With r2SCAN+rVV10, we obtain for the (013) face of Ba4TeSe2S in Imma (a half layer of Ba termination above Se3S and, on the other side, a half layer of Ba termination above Te2SeS) a surface energy averaged over both terminations of 0.69 J/m2, a position of filled surface states above the valence band edge of 0.33 eV and a mean surface stress (fxx + fyy)/2 (tension positive) of 0.0 N/m.
Calculations on the (100) face of ordered Sr0.0625Ca0.9375 in P4/mmm (SrCa7 termination above 8 Ca and, on the other side, 8 Ca termination above SrCa7) with r²SCAN yield a surface energy averaged over both terminations of 0.48 J/m2 and a mean surface stress (fxx + fyy)/2 (tension positive) of 0.3 N/m.
Calculations on the (10-10) face of BaPtAsO6 in P312 (BaO2 termination above Pt and, on the other side, As termination above 2 O) with r²SCAN yield a surface energy averaged over both terminations of 0.92 J/m2 and a mean surface stress (fxx + fyy)/2 (tension positive) of -0.6 N/m.
With r²SCAN, we obtain for the (0001) face of Sc2Pt4GaAl in P-3m1 (Pt termination above Ga and, on the other side, Sc termination above Pt and Al) a surface energy averaged over both terminations of 1.61 J/m2 and a mean surface stress (fxx + fyy)/2 (tension positive) of 0.2 N/m.
With r²SCAN, we obtain for the (01-12) face of Ba7CaIr2O12 in R32 (O termination above Ba3Ca and, on the other side, O termination above O, O and 2 Ba) a surface energy averaged over both terminations of 1.08 J/m2 and a mean surface stress (fxx + fyy)/2 (tension positive) of 0.4 N/m.
With r2SCAN+rVV10, we obtain for the (001) face of In2TeS2 in I4_1md (a half layer of In termination above Te and, on the other side, a half layer of In termination above 2 S) a surface energy averaged over both terminations of 0.75 J/m2 and a mean surface stress (fxx + fyy)/2 (tension positive) of -0.1 N/m.
With r²SCAN, we obtain for the (001) face of Sr2CaReO6 in P2_1/c (O termination above 2 Sr and, on the other side, O termination above O and CaRe) a surface energy averaged over both terminations of 1.04 J/m2 and a mean surface stress (fxx + fyy)/2 (tension positive) of 0.2 N/m.
Calculations on the (101) surface of Mn8N in I4/mmm (ending in N over 3 Mn and, on the other side, ending in 3 Mn over Mn) with r²SCAN yield a surface energy averaged over both terminations of 1.45 J/m2 and a mean surface stress (fxx + fyy)/2 (tension positive) of -0.2 N/m.
With r2SCAN+rVV10, we obtain for the (100) face of ordered Sn0.75Ge0.25Te in P4/mmm (a half layer of Sn2Te2 termination above SnGeTe2) a surface energy averaged over both terminations of 0.47 J/m2 and a mean surface stress (fxx + fyy)/2 (tension positive) of 0.3 N/m.
Calculations on the (001) surface of weberite-type La3TaO7 in Cmcm (ending in 2 O over LaTa and, on the other side, ending in La2O3 over 2 O) with r²SCAN yield a surface energy averaged over both terminations of 1.06 J/m2, a position of filled surface states above the valence band edge of 0.12 eV and a mean surface stress (fxx + fyy)/2 (tension positive) of 0.1 N/m.
With r²SCAN, we obtain for the (112) face of Ba5In2Bi in I4/mcm (2 Ba termination above Ba and, on the other side, Ba termination above 2 Ba) a surface energy averaged over both terminations of 0.42 J/m2 and a mean surface stress (fxx + fyy)/2 (tension positive) of 0.5 N/m.
Calculations on the (010) surface of Mo2Ir3B5 in Imm2 (ending in Ir over Mo and, on the other side, ending in IrB over Ir) with r²SCAN yield a surface energy averaged over both terminations of 2.90 J/m2 and a mean surface stress (fxx + fyy)/2 (tension positive) of 0.7 N/m.
Calculations on the (100) face of SrMg4Au in Pmma (a half layer of Mg termination above Mg and Mg and, on the other side, a half layer of Mg termination above SrMgAu) with r²SCAN yield a surface energy averaged over both terminations of 0.83 J/m2 and a mean surface stress (fxx + fyy)/2 (tension positive) of 0.3 N/m.
Calculations on the (0001) face of Hf5CN4 in R-3m (N termination above Hf, N and Hf and, on the other side, Hf termination above C) with r²SCAN yield a surface energy averaged over both terminations of 2.60 J/m2 and a mean surface stress (fxx + fyy)/2 (tension positive) of -2.0 N/m.
With r²SCAN, we obtain for the (20-1) face of Ag2Al2SeS3 in C2 (Ag termination above S and, on the other side, S termination above Al) a surface energy averaged over both terminations of 0.50 J/m2 and a mean surface stress (fxx + fyy)/2 (tension positive) of -0.1 N/m.
Calculations on the (001) face of LaZn2Al in Cmcm (a half layer of Zn termination above Zn and, on the other side, a half layer of Zn termination above LaAl) with r²SCAN yield a surface energy averaged over both terminations of 1.15 J/m2 and a mean surface stress (fxx + fyy)/2 (tension positive) of 0.7 N/m.
With r²SCAN, we obtain for the (011) face of Y4Rh3Zn in Pmmm (YRh termination above YRh and YRh and, on the other side, YZn termination above YRh) a surface energy averaged over both terminations of 1.43 J/m2 and a mean surface stress (fxx + fyy)/2 (tension positive) of 0.1 N/m.
With r²SCAN, we obtain for the (111) surface of ScRh2Al in Fm-3m (ending in Sc over Rh and, on the other side, ending in Rh over Al) a surface energy averaged over both terminations of 2.32 J/m2 and a mean surface stress (fxx + fyy)/2 (tension positive) of 2.7 N/m.
Calculations on the (111) face of HfSb in P2_13 (a half layer of Sb termination above Hf and, on the other side, a half layer of Sb termination above 3 Hf) with r²SCAN yield a surface energy averaged over both terminations of 1.34 J/m2 and a mean surface stress (fxx + fyy)/2 (tension positive) of 1.0 N/m.
With r²SCAN, we obtain for the (10-11) face of YNi3Al9 in R32 (a half layer of Al termination above Al and Ni) a surface energy averaged over both terminations of 1.72 J/m2 and a mean surface stress (fxx + fyy)/2 (tension positive) of 1.9 N/m.
With r²SCAN, we obtain for the (01-12) surface of BaIr2Cu in R3m (ending in BaIr over Ir and, on the other side, ending in Cu over Ir) a surface energy averaged over both terminations of 1.42 J/m2 and a mean surface stress (fxx + fyy)/2 (tension positive) of 1.1 N/m.
Calculations on the (11-20) surface of NaTb(SO4)2·H2O in P3121 (ending in 2 H over O (out of 3 O) and 2 O and, on the other side, ending in 2 O (out of 3 O) over O2H2 and NaS2O4) with r²SCAN yield a surface energy averaged over both terminations of 0.36 J/m2, a position of filled surface states above the valence band edge of 0.34 eV, an empty surface state depth below EC of 0.21 eV and a mean surface stress (fxx + fyy)/2 (tension positive) of 0.6 N/m.
Calculations on the (11-20) face of SmMgPd in P-62m (Mg termination above 2 Sm and, on the other side, 2 Mg termination above 3 Pd) with r²SCAN yield a surface energy averaged over both terminations of 1.03 J/m2 and a mean surface stress (fxx + fyy)/2 (tension positive) of 1.0 N/m.
Calculations on the (100) face of Pd2AuBi in Fm-3m (AuBi termination above 2 Pd and, on the other side, 2 Pd termination above AuBi) with r²SCAN yield a surface energy averaged over both terminations of 1.07 J/m2 and a mean surface stress (fxx + fyy)/2 (tension positive) of 0.8 N/m.
With r²SCAN, we obtain for the (011) surface of Sc8Ru2Ga in Imm2 (ending in ScRu over Sc and, on the other side, ending in Sc over Ga) a surface energy averaged over both terminations of 1.43 J/m2 and a mean surface stress (fxx + fyy)/2 (tension positive) of 1.1 N/m.
Calculations on the (210) surface of Ti3NbN4 in Pm-3m (ending in NbN (out of TiNbN2) over Ti2N2 and, on the other side, ending in TiN (out of TiNbN2) over Ti2N2) with r²SCAN yield a surface energy averaged over both terminations of 2.24 J/m2 and a mean surface stress (fxx + fyy)/2 (tension positive) of 2.2 N/m.
With r²SCAN, we obtain for the (01-12) face of ordered ZnSe0.5S0.5 in P3m1 (a half layer of Zn termination above Se and, on the other side, a half layer of Zn termination above S) a surface energy averaged over both terminations of 0.68 J/m2, a position of filled surface states above the valence band edge of 0.77 eV and a mean surface stress (fxx + fyy)/2 (tension positive) of 0.1 N/m.
Calculations on the (0001) face of rhombohedral molybdenum diboride (2 B termination above Mo and, on the other side, Mo termination above B) with r²SCAN yield a surface energy averaged over both terminations of 3.36 J/m2 and a mean surface stress (fxx + fyy)/2 (tension positive) of 7.1 N/m.
With r²SCAN, we obtain for the (001) face of AgCuCdSiSe4 in I-4 (Ag (out of AgCu) termination above 2 Se and, on the other side, Cu (out of AgCu) termination above 2 Se) a surface energy averaged over both terminations of 0.26 J/m2 and a mean surface stress (fxx + fyy)/2 (tension positive) of 0.2 N/m.
With r²SCAN, we obtain for the (001) surface of W2CoB2 in Immm (ending in CoB2 over W and, on the other side, ending in W over W) a surface energy averaged over both terminations of 3.87 J/m2 and a mean surface stress (fxx + fyy)/2 (tension positive) of 4.0 N/m.
With r²SCAN, we obtain for the (100) face of L21 Pd2MnGe (2 Pd termination above MnGe and, on the other side, MnGe termination above 2 Pd) a surface energy averaged over both terminations of 1.38 J/m2 and a mean surface stress (fxx + fyy)/2 (tension positive) of 2.1 N/m.
With r²SCAN, we obtain for the (110) face of Y4PdGa12 in Im-3m (2 Ga termination above Y2Ga2 and, on the other side, 2 Ga termination above Y2PdGa2) a surface energy averaged over both terminations of 1.11 J/m2 and a mean surface stress (fxx + fyy)/2 (tension positive) of 0.6 N/m.